At the PBE level, In2CS (R3m) shows a volume of the unit cell (hexagonal axes) of 256.8 Å³ and a number of formula units Z of 3.